zinc blende InP, V_In-N_P associate
functional: DFT-HSE06
remark: N_P–v_In can rearrange into a lower defect; shallow levels aren't counted
most negative stable charge state: -3 e

β-Si3N4 in P63/m, C on Si's site next to Hf on Si's site
functional: DFT-HSE06
remark: some electrons of C_Si–Hf_Si(-4) may be the host's own; C_Si–Hf_Si(-4) may not be converged; shallow levels aren't counted
most negative stable charge state: -4 e

corundum (Al2O3), N_O-Ca_Al associate
functional: DFT-HSE06
remark: shallow levels aren't counted
most negative stable charge state: -2 e

monoclinic ZrO2 in P21/c, H_i-Al_Zr associate
functional: DFT-HSE06
remark: shallow levels aren't counted
most negative stable charge state: -2 e

ZB GaAs, Te_As-O_As associate
functional: DFT-HSE06
remark: the host may rearrange around O_As–Te_As(0); shallow levels aren't counted
most negative stable charge state: 0 e

4H-SiC, V_Si-Ti_Si associate
functional: DFT-HSE06
remark: Ti_Si–v_Si(-4) may not be converged; Ti_Si–v_Si can rearrange into a lower defect; shallow levels aren't counted
most negative stable charge state: -4 e